K2NiF4-type C2S by r²SCAN+U, at the ground state's structure -> estimated E_C − E_5d(Ce³⁺) 0.54 eV
La2SiO4(CN2) (P21/c, No. 14) by r²SCAN+U, at the ground state's structure -> estimated E_C − E_5d(Ce³⁺) 0.81 eV
Cs3LaH6 (Fm-3m) by PBEsol, at the ground state's structure -> estimated E_C − E_5d(Ce³⁺) 0.41 eV
LaGeBO5 (P3121) by r²SCAN+U, at the ground state's structure -> estimated E_C − E_5d(Ce³⁺) -0.05 eV
NaGdO2 (I41/amd, No. 141) by r²SCAN+U, at the ground state's structure -> estimated E_C − E_5d(Ce³⁺) -0.08 eV